First-principles data

Calculations on tetragonal MnInAlS4 in I-4 with r²SCAN yield a unit cell volume of 325.1 Å³ and a number of formula units Z of 2.

With HSE06, we obtain for Pb4CdSnS6 in P-3m1 a unit cell volume (12 atoms) of 301.2 Å³.

Calculations on rhombohedral boron subarsenide in R-3m with PET-OMat-S (machine-learned potential) yield a unit cell volume (hexagonal axes) of 390.9 Å³, a number of formula units Z of 6 and a volume per atom of 9.306 Å³.

Calculations on tetragonal MgPd8Pt71 in P4/m with r²SCAN yield a unit cell volume (Z = 1) of 1218 Å³.

With r²SCAN, we obtain for tetragonal TiAl2Ge in I4/mmm a unit cell volume (Z = 4) of 248.2 Å³ and a volume per atom of 15.51 Å³.

With r²SCAN, we obtain for trigonal Al15CrN16 in P3m1 a unit cell volume of 335.7 Å³ and a number of atoms in the cell of 32.

Calculations on orthorhombic ZrNbSi2 in Immm with r²SCAN yield a unit cell volume (Z = 2) of 135.4 Å³.

With r²SCAN, we obtain for Zr2NiAl3 in R-3m a unit cell volume (hexagonal axes) of 298.6 Å³, a number of atoms in the cell of 18 and a volume per atom of 16.59 Å³.

With r2SCAN+rVV10, we obtain for orthorhombic KInSe in Cmcm a unit cell volume (12 atoms) of 370.1 Å³.

With PET-MAD-S 1.6 (machine-learned potential), we obtain for monoclinic KRb3Na2Ir2Br12 in Cm a unit cell volume of 1315 Å³ and a number of atoms in the cell of 40.

Calculations on rhombohedral copper(I) sulfide in R-3m with r²SCAN yield a unit cell volume (hexagonal axes, Z = 6) of 360.5 Å³.

With r2SCAN+rVV10, we obtain for trigonal Mn4Nb2O9 in P-3c1 a unit cell volume (Z = 2) of 342.3 Å³ and a volume per atom of 11.41 Å³.

With PBEsol, we obtain for rhombohedral HfTaNbVC4 in R3m a unit cell volume (hexagonal axes) of 257.2 Å³ and a number of formula units Z of 3.

With r²SCAN, we obtain for orthorhombic PdSn3 in Cmcm a unit cell volume (Z = 4) of 373.3 Å³.

With PET-OMat-S (machine-learned potential), we obtain for orthorhombic Hf3GeO8 in Cmmm a unit cell volume (24 atoms) of 253.4 Å³.

With r²SCAN, we obtain for hexagonal ErAgSi in P-62m a unit cell volume (Z = 3) of 174.6 Å³ and a volume per atom of 19.40 Å³.

With PET-OMAD-S (machine-learned potential), we obtain for tetragonal Ca2AuPd in P4/mmm a unit cell volume of 87.27 Å³ and a number of atoms in the cell of 4.

Calculations on tetragonal BiGa2S4 in P4/nnc with r2SCAN+rVV10 yield a unit cell volume of 672.6 Å³, a number of atoms in the cell of 28 and a volume per atom of 24.02 Å³.

With r²SCAN, we obtain for orthorhombic MgSn2Sb2 in Cmc2_1 a unit cell volume (20 atoms) of 586.0 Å³.

Calculations on La2BiI2 in P-3m1 with vdW-DF-cx yield a unit cell volume (Z = 1) of 195.7 Å³.

Calculations on Hf10PbSi in C2/m with r²SCAN yield a unit cell volume (24 atoms) of 513.7 Å³.

Calculations on Ti2CuSn in P4/mmm with PET-OMat-S (machine-learned potential) yield a unit cell volume of 66.76 Å³ and a number of atoms in the cell of 4.

Calculations on BaZrSnO5 in C2/c with r²SCAN yield a unit cell volume of 519.9 Å³, a number of atoms in the cell of 32 and a volume per atom of 16.25 Å³.

Calculations on tetragonal thallium indium diselenide with SCAN yield a unit cell volume of 456.5 Å³ and a number of atoms in the cell of 16.